Mg6Zr2H (P3m1) | r2SCAN meta-GGA | cell volume (9 atoms): 185.9 Å³
orthorhombic Ca1 N2 Sn1 (Pna21, #33) | HSE06 hybrid DFT | cell volume: 262.9 Å³ | number of atoms in the cell: 16 | volume per atom: 16.43 Å³
tetragonal Au2 Si1 Te4 Zn1 (I-4, #82) | DFT (PBEsol) | cell volume (16 atoms): 457.2 Å³
Cs2Pt3Se4 (Fmmm) | SevenNet-l3i5 (machine-learned potential) | cell volume (36 atoms): 1158 Å³ | volume per atom: 32.16 Å³
cubic Ag3 K1 Se4 Zr1 (P-43m, #215) | r2SCAN meta-GGA | cell volume (9 atoms): 273.1 Å³
Ba2CdP2 (Cmc21) | r2SCAN meta-GGA | cell volume: 615.7 Å³ | number of atoms in the cell: 20
orthorhombic Nb1 O6 Sc1 Sr2 (Pmm2, #25) | DFT (PBE) | cell volume: 137.3 Å³ | number of atoms in the cell: 10
cubic S2 Sn1 (Fd-3m, #227) | optPBE-vdW | cell volume: 1170 Å³ | number of formula units Z: 16
orthorhombic Hf1 Nb1 O8 Ti2 (Imm2, #44) | MACE-MPA-0 (machine-learned potential) | cell volume (Z = 2): 281.3 Å³
tetragonal ordered Ba0.5Sr0.5TiO3 (P4mm, #99) | SevenNet-0 (machine-learned potential) | cell volume (10 atoms): 129.3 Å³
monoclinic Ge1 Hf1 O8 Si2 (Pm, #6) | SevenNet-l3i5 (machine-learned potential) | cell volume (Z = 1): 173.4 Å³ | volume per atom: 14.45 Å³
rhombohedral Cr1 Fe1 In1 O4 (R3m, #160) | DFT (PBE) | cell volume (hexagonal axes, 21 atoms): 257.0 Å³
hexagonal Ga1 Hf1 Rh1 (P-62m, #189) | r2SCAN meta-GGA | cell volume: 148.1 Å³ | number of formula units Z: 3 | volume per atom: 16.46 Å³
C11b MoSi2 | SevenNet-0 (machine-learned potential) | cell volume (Z = 2): 81.77 Å³ | volume per atom: 13.63 Å³
Na2Cd3S4 (P-43m) | DFT (PBEsol) | cell volume (9 atoms): 221.7 Å³
trigonal As2 Mg1 Zn2 (P-3m1, #164) | r2SCAN50 | cell volume (5 atoms): 93.63 Å³